First-principles data

| compound | space group | case | theory | remark | result | measured |
|---|---|---|---|---|---|---|
| CeSrK<sub>2</sub>F<sub>8</sub> | I-4m2, no. 119 | - | r²SCAN | - | V<sub>zz</sub> at the F nucleus 4.16 ×10²¹ V/m²; F-site field-gradient asymmetry parameter 0.07 | - |
| trirutile VTa<sub>2</sub>O<sub>6</sub> | - | +1% isotropic strain within the (100) plane | r²SCAN | not the ground state | cell parameter along the c axis 9.217 angstrom; D<sub>calc</sub> 8.048 g/cm3; average distance from each atom to its closest neighbor 2.004 angstrom; shortest bond length from O to its first coordination sphere 1.985 angstrom; distance from O to its farthest first-shell neighbor 2.123 angstrom; strain perpendicular to the (100) plane -1.244 % | unstrained VTa2O6 (trirutile, P42/mnm): a = 4.758, c = 9.159 Å |
| melt-quenched amorphous Ga–As–Sb–Se (14 at.% Ga, 24 at.% As, 14 at.% Sb and 48 at.% Se) | - | - | r²SCAN+rVV10 | a learned potential made the glass | optical dielectric constant 9.67; static permittivity ε<sub>s</sub> 16.7 | - |
| bilayer SrCl<sub>2</sub>(H<sub>2</sub>O)<sub>2</sub> | - | - | r²SCAN+rVV10 | this method failed a lab check: normal stiffness | normal stiffness 94.8 GPa/nm | - |
| Mg<sub>2</sub>PH | R-3m, no. 166 | - | SCAN | - | heat of formation -0.55 eV/atom | - |
| Fe<sub>32</sub>AsSe<sub>8</sub>S<sub>23</sub> | Cmm2, no. 35 | (001) surface plane | r²SCAN | - | γ<sub>surf</sub> 0.05 J m-2 | - |
| Li2W2O7 | P-1 | Cl on O's site, site 2i at 0.08 0.71 0.87 | HSE06 | - | ε(+1/0) − E<sub>v</sub> 3.46 eV; donor ionization energy (+1/0) 1.65 eV | - |
| Ca<sub>x</sub>Pb<sub>1−x</sub>HfO<sub>3</sub> (x = 0.5)–La<sub>0.5</sub>Bi<sub>0.5</sub>Lu<sub>0.5</sub>Y<sub>0.5</sub>O<sub>3</sub> heterointerface (substrate: BaSnO<sub>3</sub>(001)) | - | - | a dielectric-dependent hybrid+SOC | - | VBO (Ca<sub>0.5</sub>Pb<sub>0.5</sub>HfO<sub>3</sub> − La<sub>0.5</sub>Bi<sub>0.5</sub>Lu<sub>0.5</sub>Y<sub>0.5</sub>O<sub>3</sub>) 0.00453 eV; calculated E<sub>g</sub>(Ca<sub>0.5</sub>Pb<sub>0.5</sub>HfO<sub>3</sub>) 4.43 eV; calculated E<sub>g</sub>(La<sub>0.5</sub>Bi<sub>0.5</sub>Lu<sub>0.5</sub>Y<sub>0.5</sub>O<sub>3</sub>) 3.98 eV | - |
| Cs5BiMo4O16 | C2/c | Bi on Cs's site, site 4e at 0 0.06 0.25, in the growth that favours it most | r²SCAN with HSE06 band edges | further charges may be stable | defect formation energy at mid-gap 0.04 eV | - |
| defect chalcopyrite cadmium gallium telluride | I-4, no. 82 | - | r²SCAN+rVV10 | - | shear modulus of elasticity 18 GPa; modulus of elasticity in tension 46 GPa | - |
| Al<sub>4</sub>Be<sub>2</sub>Ni | Cmcm, no. 63 | - | r²SCAN | - | average volume per atom 12.9 Å3/atom | - |
| W<sub>3</sub>V<sub>2</sub>Ta | P4/mmm, no. 123 | - | r²SCAN | - | calculated band gap in the presence of spin-orbit coupling 0.00 eV | - |
| TaLiO<sub>2</sub> | P6<sub>3</sub>/mmc, no. 194 | (0001) surface plane, terminated by half a plane of Li, with O beneath, from the bulk band edges | HSE06 | The ionisation energy lies outside the usual range, so it may be wrong | surface electron affinity (EA) -1.37 eV | - |
| Au<sub>2</sub>Pt<sub>4</sub>CdMg<sub>5</sub> | I4/mmm, no. 139 | P = 15 GPa | HSE06 | - | calculated E<sub>gap</sub> 0.00 eV | - |
| Zn5TeSe4 | I-4m2 | Se on Zn's site, site 4e at 0 0 0.19 | r²SCAN with HSE06 band edges | - | ε(+2/+1) − E<sub>v</sub> 0.06 eV; E<sub>c</sub> − ε(+2/+1) 2.01 eV; ε(+1/0) − E<sub>v</sub> 0.36 eV; donor ionization energy (+1/0) 1.71 eV; ε(0/-2) − E<sub>v</sub> 1.60 eV; E<sub>c</sub> − ε(0/-2) 0.46 eV | - |
| Sc2HfTe4 | C2/m | - | r²SCAN+rVV10 | - | N(E<sub>F</sub>) with SOC 0.23 per eV per atom | - |
| Ti<sub>6</sub>HfScN<sub>8</sub> | Fm-3m, no. 225 | - | r²SCAN | - | K<sub>0</sub> 278 GPa | - |
| Ga<sub>3</sub>NiY<sub>2</sub> | Pmm2, no. 25 | - | r²SCAN | - | volume-normalized absorption cross section of a small nanosphere in water (400–700 nm) 21 μm²/μm³; volume-normalized absorption cross section of a small nanosphere in water (700–1350 nm) 5.6 μm²/μm³ | - |
| Mg<sub>2</sub>CaAs<sub>2</sub> | P-3m1, no. 164 | hole carriers | HSE06+SOC | - | Seebeck coefficient at 900 K and a carrier concentration of 1e+18 cm⁻³ 606 μV K⁻¹; Seebeck coefficient at 900 K and a carrier concentration of 1e+19 cm⁻³ 410 μV K⁻¹; Seebeck coefficient at 900 K and a carrier concentration of 1e+20 cm⁻³ 230 μV K⁻¹; Seebeck coefficient at 900 K and a carrier concentration of 1e+21 cm⁻³ 107 μV K⁻¹ | - |
| melt-quenched amorphous tin magnesium zinc tungsten oxide (Mg/(Sn+Mg+Zn+W) = 0.23, Zn/(Sn+Mg+Zn+W) = 0.16, W/(Sn+Mg+Zn+W) = 0.05) | - | - | r²SCAN+rVV10 | a learned potential made the glass | material density 5.89 g/cm3 | - |
| CoLiRbCl<sub>4</sub> | P2<sub>1</sub>/m, no. 11 | - | r²SCAN+U+rVV10 | - | spacing between the uppermost valence band and the next one of like spin 0.12 eV | - |
| Ag<sub>6</sub>V<sub>2</sub>O<sub>13</sub>As<sub>2</sub> | C2/c, no. 15 | - | r²SCAN shifted to the HSE06 gap | - | n(0) 2.17; high-frequency dielectric constant 4.72; n(589 nm) 2.29; birefringence in the long-wavelength limit 0.119; birefringence at 589 nm 0.133; energy at which direct absorption first reaches 1 per micrometre 2.77 eV | - |
| α-PbO2-type SnO2 | Pbcn | Sb on Sn's site | HSE06 | - | ε(+1/0) − E<sub>v</sub> 3.11 eV; donor ionization energy (+1/0) 0.02 eV | SnO2 (P42/mnm): defect level below the conduction band = 35 meV (for Sb, donor) |
| VSe<sub>3</sub> | P2<sub>1</sub>/m, no. 11 | - | HSE06 | - | calculated E<sub>gap</sub> 0.00 eV | - |